r²SCAN gives FeNiP [P4/nmm] (remark: other calculations of this phase find no net moment) a magnetic moment per formula unit of 1.18 μB. GGA-PBE predicts that La3Sn [Pm-3m] has a magnetic moment per formula unit of 0.00 μB. r²SCAN predicts that Y3PdO [Cmcm] (remark: the magnetic order is undecided) has a magnetic moment per formula unit of 0.00 μB. r²SCAN predicts that GdIr2GeSi [I4mm] has a magnetic moment per formula unit of 0.00 μB. TASK gives Re2Se4Cl5 [P1] (remark: another spin order may be lower) a magnetic moment per formula unit of 1.00 μB. r²SCAN predicts that Nb14WFe [P4/mmm] has a magnetic moment per formula unit of 0.90 μB. PBE+U predicts that Li2Mn3TeO8 [P63mc] (remark: another spin order may be lower) has a magnetic moment per formula unit of 13.01 μB. r2SCAN+rVV10 predicts that Ba2YO3 [P4/nmm] (remark: the magnetic order is undecided) has a magnetic moment per formula unit of 0.86 μB. r2SCAN+rVV10 predicts that potassium hexafluoroplumbate(IV) (K2PbF6) [P-3m1] has a magnetic moment per formula unit of 0.00 μB. r²SCAN predicts that CoAgCu5 [R3m] (remark: another spin order may be lower) has a magnetic moment per formula unit of 1.81 μB. HSE gives manganese monoselenide (MnSe) [P63/mmc] (remark: not the ground state) a magnetic moment per formula unit of 4.7 μB. r²SCAN gives Y4RuIn [F-43m] a magnetic moment per formula unit of 0.00 μB. r2SCAN+rVV10 predicts that BaLa2GeSe2 [P-3m1] has a magnetic moment per formula unit of 0.00 μB. r²SCAN predicts that Ga20Nb4PO39N [P1] has a magnetic moment per formula unit of 0.00 μB. r²SCAN predicts that Li4Ca3Cr2N6 [C2/m] has a magnetic moment per formula unit of 0.00 μB. r2SCAN+rVV10 predicts that NaPrSnSeS2 [P3m1] (remark: 4f moments left out) has a magnetic moment per formula unit of 0.00 μB. GGA-PBE gives KCuMnS3 [Cmcm] a magnetic moment per formula unit of 0.00 μB. HSE predicts that ZnCrSi4O10 [P4/ncc] (remark: other calculations of this phase find no net moment) has a magnetic moment per formula unit of 4.0 μB. LDA predicts that CuPbF6 [R-3] (remark: another spin order may be lower) has a magnetic moment per formula unit of 1.00 μB. r2SCAN+rVV10 gives Sr6CoAl2Ta3O18 [Immm] a magnetic moment per formula unit of 0.00 μB. GGA-PBEsol gives perovskite gadolinium manganite (remark: not the ground state) a magnetic moment per formula unit of 10.77 μB. r2SCAN+rVV10 gives Co3TiS5 [P-3m1] a magnetic moment per formula unit of 0.25 μB. HSE predicts that Mo3FeS4 [P-1] (remark: other calculations of this phase find no net moment) has a magnetic moment per formula unit of 4.0 μB. r²SCAN predicts that ThCo2GaGe [I4mm] has a magnetic moment per formula unit of 0.00 μB.